Calculated properties

r2SCAN+rVV10 with dielectric-dependent hybrid r2SCAN band edges predicts that a cubic InP(110)/zinc-blende ZnTe(110) junction (remark: this method missed its lab check) has a conduction offset (film less substrate) of -1.07 eV.

r2SCAN+rVV10 gives a cubic ZnSe(100)/cubic AlAs(100) junction, coincidence cell 2 (remark: this method missed its lab check) a conduction offset (film less substrate) of 0.08 eV.

As measured, the interface of InP with InAs has a conduction band offset of 0.5 eV (InP's edge is the higher). r2SCAN+rVV10 gives F-43m InAs(110) on F-43m InP(110) (remark: this method missed its lab check) a conduction offset (film less substrate) of -0.66 eV.

r2SCAN+rVV10 with HSE06 band edges gives an antiperovskite Sr3BiN(110)/orthorhombic MgB7(011) junction a conduction offset (film less substrate) of -0.64 eV.